[PET-OMat-S (machine-learned potential)] InGa4AsP4 (space group R3m): volume of the unit cell (hexagonal axes) = 676.1 Å³, number of formula units Z = 3
[r2SCAN meta-GGA] ZnGa4Al (space group C2/c, No. 15): volume of the unit cell = 420.0 Å³, number of atoms in the cell = 24, volume per atom = 17.50 Å³
[DFT (PBE)] cubic K2ReBr6 (space group Fm-3m): volume of the unit cell (Z = 4) = 1201 Å³
[r2SCAN+rVV10] K16Cd8Te15 (space group P1): volume of the unit cell = 1466 Å³, number of formula units Z = 1
[r2SCAN+U] Mg2V5O8 (space group P4_2/mmc, No. 131): volume of the unit cell = 299.1 Å³, number of atoms in the cell = 30, volume per atom = 9.970 Å³
[DFT (PBEsol)] Ag2PS3 (silver hexathiohypodiphosphate) (space group Imm2, No. 44): volume of the unit cell (12 atoms) = 246.6 Å³
[DFT (PBEsol)] V4MnIr5 (space group P4/mmm): volume of the unit cell = 132.5 Å³, number of atoms in the cell = 10, volume per atom = 13.25 Å³
[DFT (PBE)] MoW2N3 (space group I4/mmm, No. 139): volume of the unit cell = 125.0 Å³, number of formula units Z = 2
[r2SCAN meta-GGA] CuAu2Te4 (space group C2/m): volume of the unit cell (14 atoms) = 341.9 Å³
[DFT (PBE)] K2PtSeS (space group Pmmm, No. 47): volume of the unit cell (Z = 2) = 267.3 Å³
[r2SCAN meta-GGA] Mg5Se4Te (space group R3m, No. 160): volume of the unit cell (hexagonal axes) = 830.5 Å³, number of formula units Z = 3
[r2SCAN meta-GGA] Gd3AmS6 (space group P2_1/m, No. 11): volume of the unit cell = 483.8 Å³, number of formula units Z = 2, volume per atom = 24.19 Å³